DFT results

r2SCAN meta-GGA run on Na2Hg3S4 [Pbca, orthorhombic] (remark: has imaginary modes) finished: highest phonon frequency ω_max = 362 cm^-1, maximum ωLO(Γ) = 362 cm^-1
r2SCAN meta-GGA run on indium phosphite (In2(HPO3)3) [P6_3/m, hexagonal] finished: highest phonon frequency ω_max = 2515 cm^-1, average phonon wavenumber = 639 cm^-1, Debye temperature from the mean phonon frequency = 1225 K, maximum phonon gap width Δω_max = 1244 cm^-1, E_ZPE = 118.8 meV atom⁻¹, gravimetric heat capacity at constant volume (298 K) = 0.532 J/(g K)
r2SCAN meta-GGA run on Ta2FePtSn2 [I-42d] finished: highest phonon frequency ω_max = 318 cm^-1, maximum ωLO(Γ) = 318 cm^-1, average phonon wavenumber = 167 cm^-1, Debye temperature from the mean phonon frequency = 320 K, maximum phonon gap width Δω_max = 34 cm^-1, E_ZPE = 31.0 meV atom⁻¹
r2SCAN+rVV10 run on Ba3PtSe2 [Immm, orthorhombic] finished: highest phonon frequency ω_max = 166 cm^-1, maximum ωLO(Γ) = 166 cm^-1, average phonon wavenumber = 89 cm^-1, Debye temperature from the mean phonon frequency = 170 K, maximum phonon gap width Δω_max = 0 cm^-1, E_ZPE = 16.5 meV atom⁻¹
r2SCAN+rVV10 run on CsCuO [Cmcm] finished: highest phonon frequency ω_max = 657 cm^-1, maximum ωLO(Γ) = 657 cm^-1, average phonon wavenumber = 211 cm^-1, Debye temperature from the mean phonon frequency = 405 K, maximum phonon gap width Δω_max = 200 cm^-1, E_ZPE = 39.3 meV atom⁻¹
r2SCAN+rVV10 run on titanium tetrafluoride (TiF4) [C2/c, monoclinic] finished: highest phonon frequency ω_max = 851 cm^-1, maximum ωLO(Γ) = 851 cm^-1, average phonon wavenumber = 325 cm^-1, Debye temperature from the mean phonon frequency = 624 K, maximum phonon gap width Δω_max = 123 cm^-1, E_ZPE = 60.5 meV atom⁻¹
r2SCAN+rVV10 run on NiPSe3 [C2/m] finished: highest phonon frequency ω_max = 499 cm^-1, average phonon wavenumber = 194 cm^-1, Debye temperature from the mean phonon frequency = 371 K, maximum phonon gap width Δω_max = 135 cm^-1, E_ZPE = 36.0 meV atom⁻¹, gravimetric heat capacity at constant volume (298 K) = 0.348 J/(g K)
r2SCAN meta-GGA run on CaAg2F8 [I422, tetragonal] finished: highest phonon frequency ω_max = 629 cm^-1, maximum ωLO(Γ) = 626 cm^-1, average phonon wavenumber = 269 cm^-1, Debye temperature from the mean phonon frequency = 516 K, maximum phonon gap width Δω_max = 140 cm^-1, E_ZPE = 50.0 meV atom⁻¹
r2SCAN+rVV10 run on BaZnOTe [P6_3mc, hexagonal] finished: highest phonon frequency ω_max = 578 cm^-1, average phonon wavenumber = 175 cm^-1, Debye temperature from the mean phonon frequency = 335 K, maximum phonon gap width Δω_max = 154 cm^-1, E_ZPE = 32.5 meV atom⁻¹, gravimetric heat capacity at constant volume (298 K) = 0.266 J/(g K)
r2SCAN meta-GGA run on Fe2Al3Si [Fd-3m] finished: highest phonon frequency ω_max = 416 cm^-1, average phonon wavenumber = 266 cm^-1, Debye temperature from the mean phonon frequency = 510 K, maximum phonon gap width Δω_max = 9 cm^-1, E_ZPE = 49.4 meV atom⁻¹, gravimetric heat capacity at constant volume (298 K) = 0.588 J/(g K)
r2SCAN meta-GGA run on Sr2BiZrO6 [P21/c] (remark: has imaginary modes; may be too low, without LO-TO splitting) finished: highest phonon frequency ω_max = 681 cm^-1
r2SCAN meta-GGA run on Ca3FeN3 [P6_3/m, hexagonal] (remark: may be too low, without LO-TO splitting) finished: highest phonon frequency ω_max = 742 cm^-1
r2SCAN+U run on potassium hexafluoronickelate(IV) (K2NiF6) [Fm-3m, cubic] finished: highest phonon frequency ω_max = 688 cm^-1, maximum ωLO(Γ) = 688 cm^-1, average phonon wavenumber = 283 cm^-1, Debye temperature from the mean phonon frequency = 543 K, maximum phonon gap width Δω_max = 165 cm^-1, E_ZPE = 52.6 meV atom⁻¹
r2SCAN meta-GGA run on scandium monotelluride (ScTe) [P6_3/mmc, hexagonal] finished: highest phonon frequency ω_max = 220 cm^-1, average phonon wavenumber = 140 cm^-1, Debye temperature from the mean phonon frequency = 269 K, maximum phonon gap width Δω_max = 7 cm^-1, E_ZPE = 26.1 meV atom⁻¹, gravimetric heat capacity at constant volume (298 K) = 0.277 J/(g K)
r2SCAN meta-GGA run on Ba10(PO4)6S [P-3, trigonal] finished: highest phonon frequency ω_max = 1082 cm^-1, maximum ωLO(Γ) = 1082 cm^-1, average phonon wavenumber = 392 cm^-1, Debye temperature from the mean phonon frequency = 752 K, maximum phonon gap width Δω_max = 345 cm^-1, E_ZPE = 72.9 meV atom⁻¹
r2SCAN+rVV10 run on gold(I) fluoride (AuF) [Pnma, orthorhombic] (remark: may be too low, without LO-TO splitting) finished: highest phonon frequency ω_max = 425 cm^-1